Simulation summary

1. SnSi3C2Ge2 [Pm, #6]: rev-vdW-DF2 volume of the unit cell (8 atoms) 130.1 Å³
2. ErPt [Pm-3m, #221]: r²SCAN volume of the unit cell 40.56 Å³, number of atoms in the cell 2
3. Sr2Au3Ga4Si [P-4m2, #115]: r²SCAN volume of the conventional unit cell (10 atoms) 209.9 Å³, volume per atom 20.99 Å³
4. Ce2ZnAs4 [P-4m2]: PBE volume of the conventional unit cell 158.3 Å³, number of atoms in the cell 7, volume per atom 22.62 Å³
5. naphthalene (C10H8): rVV10 conventional cell volume 332.1 Å³, number of atoms in the cell 36, volume per atom 9.225 Å³
6. LiPSe2 [Pm, #6]: r²SCAN cell volume 83.20 Å³, number of atoms in the cell 4
7. Rb2AuF [Cmcm, #63]: WC conventional cell volume 465.8 Å³, number of atoms in the cell 16
8. MoP (molybdenum phosphide) [Pnma, #62]: r²SCAN conventional cell volume 116.2 Å³, number of formula units Z 4, volume per atom 14.52 Å³
9. Sc2SeP [R-3m, #166]: SCAN conventional cell volume (hexagonal axes, Z = 3) 235.0 Å³
10. ordered Ga0.6Al0.4Sb [R3m, #160]: SevenNet-0 (machine-learned potential) unit-cell volume (hexagonal axes, 30 atoms) 905.5 Å³, volume per atom 30.18 Å³
11. Mg2HgZnSe4 [I-42m]: WC volume of the unit cell 412.7 Å³, number of formula units Z 2
12. FeCoZn [I4mm]: PBEsol cell volume V (6 atoms) 69.00 Å³